Simulation summary

Q: What does HSEsol give for barium magnesium antimonide (BaMg2Sb2) (No. 164)?
A: The magnetic moment is 0.00 μB per formula unit.

Task: estimate the r²SCAN result for thallium aluminum chloride (TlAlCl4) (No. 88).
Answer: net moment 0.00 μB per formula unit

Task: estimate the HSE06 result for lanthanum erbium oxide (La9ErO15) (No. 1) (remark: 4f moments left out).
Answer: net magnetic moment 0.00 μB per formula unit

Q: What does r²SCAN give for AgBiVO5 (P-1)?
A: The total magnetic moment per formula unit is 0.00 μB.

Q: What does r2SCAN+SOC give for erbium indium oxide (Er3InO) (No. 221) (remark: another spin order may be lower)?
A: The magnetic moment is 7.71 μB/formula unit.

Q: What does r2SCAN+rVV10 give for Hg3O2Cl2 (No. 14)?
A: The total spin moment is 0.00 μB per formula unit.

Q: What does r²SCAN give for Y5Ir2O12 (C2/m)?
A: The net magnetic moment is 0.00 μB/formula unit.

Q: What does r²SCAN give for AgMnGe2O6 (No. 3)?
A: The total spin moment is 0.00 μB/formula unit.